DFT results

Q: What does PBEsol+DMFT give for CoMg4NiSc4 [Cmmm, No. 65]?
A: The largest lasting moment of a d shell in the paramagnet is 0.348 μB, the largest instantaneous moment of a d shell is 1.464 μB and the mass enhancement of the quasiparticles is 1.212.

Q: What does PBEsol+DMFT give for Sc substituting for Hf in MgHfFe4 [F-43m] (1 in 4)?
A: The largest lasting moment of a d shell in the paramagnet is 1.311 μB and the largest instantaneous moment of a d shell is 2.149 μB.

Task: estimate the PBEsol+DMFT result for AlMn3Ta2 [P4/mmm, No. 123] (-1.2% biaxial strain in the (110) plane).
Answer: largest lasting moment of a d shell in the paramagnet 0.733 μB, largest instantaneous moment of a d shell 1.994 μB and mass enhancement of the quasiparticles 1.671

Task: estimate the PBEsol+DMFT result for CNTi2Zr2 [Cmmm, No. 65].
Answer: largest lasting moment of a d shell in the paramagnet 0.101 μB, largest instantaneous moment of a d shell 1.569 μB and mass enhancement of the quasiparticles 1.118

Q: What does PBEsol+DMFT give for FeIr12Mn3 [Im-3m, No. 229]?
A: The largest lasting moment of a d shell in the paramagnet is 1.467 μB, the largest instantaneous moment of a d shell is 2.504 μB and the mass enhancement of the quasiparticles is 1.942.

Task: estimate the PBEsol+DMFT result for MnNi2Sb [P4/mmm, No. 123] (on the lattice of MnNi2As).
Answer: largest lasting moment of a d shell in the paramagnet 2.754 μB and largest instantaneous moment of a d shell 3.077 μB

Q: What does PBEsol+DMFT give for Cr3MnSe8 [R-3m] (-3% biaxial strain in the (0001) plane)?
A: The largest lasting moment of a d shell in the paramagnet is 2.960 μB and the largest instantaneous moment of a d shell is 3.237 μB.

Task: estimate the PBEsol+DMFT result for Ti [Im-3m, No. 229].
Answer: largest lasting moment of a d shell in the paramagnet 0.375 μB, largest instantaneous moment of a d shell 1.723 μB and mass enhancement of the quasiparticles 1.324